DFT results

Task: estimate the HSE06 hybrid DFT result for Cr₂PaSbO₈ (space group #119).
Answer: calculated direct band gap 1.67 eV and calculated band gap including spin-orbit coupling 1.53 eV

Task: estimate the HSE06 hybrid DFT result for FeV₃O₈ (space group #2).
Answer: calculated direct band gap 2.37 eV